Rb2MgPaSe4 [P2/m, #10]
functional: r2SCAN+rVV10
electron density-of-states effective mass: 8.2 mₑ
effective density of states in the conduction band at room temperature: 5.9e+20 per cm³
E(next same-spin CB) − E(lowest CB): 0.09 eV
mh* (DOS): 19 mₑ
effective valence band density of states (300 K): 2e+21 per cm³
energy separation to the next valence band of the same spin: 0.07 eV

Al6As5Sb [P-4m2, #115], under 1 GPa
functional: r2SCAN
lowest optical phonon frequency at Γ (imaginary shown as negative): 58.60 cm⁻¹
average lattice thermal conductivity at room temperature: 49.51 W/m-K
κ_lat ⊥ c at room temperature: 57.90 W/m-K
κL along the c axis at room temperature: 32.73 W/m-K
lattice thermal conductivity (κxx + κyy + κzz)/3 at room temperature with one isotope per element: 49.97 W/m-K

ZnO (zinc oxide) [P6_3mc, #186]
functional: r2SCAN
ratio of bulk to shear moduli (K/G): 3.61
longitudinal elastic wave velocity (vl): 5.99 km/s
shear sound velocity: 2.70 km/s
average elastic wave velocity vm: 3.04 km/s
ΘD: 398 K
κL,min: 1.2 W/m-K
expt.: ZnO (ZnO structure, P63mc): transverse speed of sound 2.8 km/s (polycrystal); ZnO (wurtzite, P63mc): Debye temperature 416 K (extrapolated to 0 K); ZnO (zincite, P63mc): longitudinal speed of sound 6.4 km/s

FePd2Se2 [Ibam, #72]
functional: r2SCAN
electric field gradient (EFG) Vzz at iron nuclei: -5.29 ×10²¹ V/m²
ηQ(Fe): 0.70
electric field gradient (EFG) Vzz at selenium nuclei: -6.93 ×10²¹ V/m²
ηQ(Se): 0.33

Sr5Ca3Mn5Ti3O24 [P1, #1]
functional: r2SCAN+U shifted to the HSE06 gap
computed absorption onset relative to the band gap: 0.28 eV
direct absorption edge (α = 10 μm⁻¹): 2.80 eV
α_direct at λ = 589 nm: 0.00 per μm
limiting efficiency of a 0.5-micrometre-thick solar cell based on the direct absorption spectrum: 14.2 %

CaB2C6 [Cccm, #66]
functional: r2SCAN+rVV10
mean atomic volume: 11.4 Å³ per atom

Cs3Be2Cl8 [R-3m, #166]
functional: r2SCAN+rVV10
magnetic moment: 0.08 μ_B/atom

Ba2MoN3 [P-1, #2]
functional: r2SCAN
elastic constant C44: 37.4 GPa
elastic constant C55: 29.9 GPa
elastic constant C66: 24.6 GPa
elastic constant C14: 2.7 GPa
elastic constant C15: -4.6 GPa
elastic constant C16: -7.0 GPa